Computed values

Crystal; Space group; Method; Remark; Energy of mixing ΔE_mix (reference states: CdSe and MgSe, both in space group P63mc) [meV per atom]
Mg5CdSe6; P31m; hybrid DFT (HSE06); doubtful: it includes the strain energy of another functional's geometry; 0.819